PuPbBa₂S₅ (#36) by r²SCAN+rVV10 => N(E_F) including spin-orbit coupling 0.27 per eV per atom
Al₂Cu₄ZrHf (#187) by r2SCAN => N(E_F) including spin-orbit coupling 0.33 per eV per atom, cohesive energy per atom with spin-orbit coupling (SOC) 4.67 eV atom⁻¹
BiPd₈Mg₂ (#71) by r2SCAN => N(E_F) including spin-orbit coupling 0.34 per eV per atom
BiAu₂Sr₂Sb (#187) by r²SCAN+rVV10 => N(E_F) including spin-orbit coupling 0.04 per eV per atom
Pd₂Hf₃Si₃ (#63) by r2SCAN => N(E_F) including spin-orbit coupling 0.34 per eV per atom
Sc5Ir4Zn (P4/mmm) by r2SCAN => N(E_F) including spin-orbit coupling 0.20 per eV per atom, cohesive energy per atom with spin-orbit coupling (SOC) 5.69 eV atom⁻¹
SnPd₂Zr₂ (#127) by r2SCAN => N(E_F) including spin-orbit coupling 0.50 per eV per atom
CrPt2Cu (I4/mmm) by r2SCAN => N(E_F) including spin-orbit coupling 0.41 per eV per atom, cohesive energy per atom with spin-orbit coupling (SOC) 4.74 eV atom⁻¹
SnAuTi₆ (#200) by r2SCAN => N(E_F) including spin-orbit coupling 0.62 per eV per atom
In₄Au₂Ca (#65) by r2SCAN => N(E_F) including spin-orbit coupling 0.29 per eV per atom
CuTl₂NaF₈ (#2) by r2SCAN => N(E_F) including spin-orbit coupling 0.18 per eV per atom
Sn₃MnNa₄S₈ (#166) by r2SCAN => N(E_F) including spin-orbit coupling 0.28 per eV per atom